Computed values

rhombohedral C1 O1 V2 [R-3m]; DFT-LDA; cell volume V (hexagonal axes, Z = 3) 105.2 Å³
orthorhombic Cr1 Ge1 Te2 [Pnnm]; PET-OMat-S (machine-learned potential); cell volume V (8 atoms) 206.9 Å³
tetragonal Al1 Ru5 Sc4 [P4/mmm]; r²SCAN; cell volume V (10 atoms) 157.0 Å³
rhombohedral As3 Ga3 In2 Sb2 [R3m]; GGA-PBEsol; cell volume V (hexagonal axes) 818.3 Å³; number of atoms in the cell 30
monoclinic tin monoxide [P2_1/c]; r²SCAN+rVV10; cell volume V (8 atoms) 153.5 Å³
InGa5B2Sb8 [R3m]; MACE-MPA-0 (machine-learned potential); cell volume V (hexagonal axes) 1325 Å³; number of formula units Z 3; volume per atom 27.61 Å³
orthorhombic Bi1 S5 Sb2 [Imm2]; r²SCAN+rVV10; cell volume V (128 atoms) 3226 Å³; volume per atom 25.20 Å³
Al8P4As3Sb [P3m1]; GGA-PBEsol; cell volume V 356.9 Å³; number of formula units Z 1; volume per atom 22.31 Å³